We ran Boltzmann equation in r2SCAN+U on orthorhombic SrCu(PO4)F [P2_12_12_1] and found that its κC/(κP + κC) at room temperature (r2SCAN+U phonon BTE) is 40.74 % and its mean fractional phonon linewidth ⟨Γ/ω⟩ at room temperature from r²SCAN+U is 4.4 %.